Computed values

Q: What does DFT-HSE06 give for MnSrCs<sub>2</sub>Cl<sub>6</sub> (Fm-3m, No. 225)?
A: The magnitude of the largest Mn magnetic moment within atomic spheres is 4.49 Bohr magnetons.

Q: What does DFT-HSE06 give for BaMgCo2F8 (P-1)?
A: The magnitude of the largest Co magnetic moment within atomic spheres is 2.59 Bohr magnetons.

Q: What does DFT-HSE06 give for CoCdBr<sub>4</sub> (C222<sub>1</sub>, No. 20)?
A: The magnitude of the largest Co magnetic moment within atomic spheres is 2.62 Bohr magnetons.

Task: estimate the DFT-HSE06 result for PdNiO<sub>3</sub> (R-3, No. 148).
Answer: magnitude of the largest Ni magnetic moment within atomic spheres 1.68 Bohr magnetons